Calculated properties

Formula; Symmetry; Theory; Result
TlMgF3; P63/mmc; r2SCAN+rVV10; volume of the unit cell (Z = 6) 412.8 Å³
Co2NiAl4; R-3m; LDA; unit cell volume (hexagonal axes, Z = 3) 258.8 Å³
Ni2FeO3; Immm; r²SCAN; conventional cell volume (12 atoms) 112.0 Å³
Cs2NaSbCl6; R3m; r2SCAN+rVV10; volume of the conventional unit cell (hexagonal axes, Z = 3) 1324 Å³
Ge5C3; P-43m; BLYP; "volume of the unit cell 126.9 Å³; number of formula units Z 1; volume per atom 15.86 Å³"
MnP4O11; P-1; r2SCAN+U; unit cell volume (Z = 4) 835.8 Å³
ZrO2; C2/m; rigid-ion Morse (force field); "volume of the conventional unit cell 361.5 Å³; number of atoms in the cell 24"
Co3Cu5; P2/m; PBEsol; "unit cell volume 87.86 Å³; number of atoms in the cell 8"
PdCuS2; Pmna; MS-PBEl; "conventional cell volume (Z = 2) 148.5 Å³; volume per atom 18.56 Å³"
LiCuIn2Te4; I-4; HSE06+D3; "unit cell volume 476.6 Å³; number of atoms in the cell 16"
VFe4AlSi2; R-3m; HSE06; "cell volume (hexagonal axes) 252.1 Å³; number of atoms in the cell 24"
wurtzite MgO; P63mc; rigid-ion Morse (force field); "unit cell volume 48.24 Å³; number of formula units Z 2"
AgKTa2S6; Cmmm; optB88-vdW; unit cell volume (Z = 2) 422.6 Å³
IrNiCuAl; Pmmm; r²SCAN; "conventional cell volume 49.46 Å³; number of atoms in the cell 4"
ZrHfCN; R3m; PBE; "volume of the conventional unit cell (hexagonal axes) 148.8 Å³; number of atoms in the cell 12"
CoAl2; I4/mmm; r²SCAN; cell volume (Z = 2) 74.98 Å³
Cs2TlPO4; Imm2; MACE-MPA-0 (machine-learned potential); "volume of the conventional unit cell 356.5 Å³; number of formula units Z 2"
CrS2; P2/c; PBE; "cell volume V 122.2 Å³; number of formula units Z 2"
PCl9; C2; r2SCAN+D4; "volume of the conventional unit cell 619.8 Å³; number of atoms in the cell 20; volume per atom 30.99 Å³"
FeVReO7; R3; r2SCAN+U; "cell volume V (hexagonal axes) 553.8 Å³; number of formula units Z 3"
CoMn; Pmmn; MEAM (force field); "unit cell volume 46.10 Å³; number of formula units Z 2"
Mn6PtNiN2; P4/mmm; PBE; "volume of the unit cell 105.7 Å³; number of formula units Z 1"
K2NaLiTe2; P-4m2; PBEsol; "cell volume 189.9 Å³; number of atoms in the cell 6; volume per atom 31.65 Å³"
Mg2LaAg; F-43m; MS0; "volume of the conventional unit cell 386.3 Å³; number of formula units Z 4"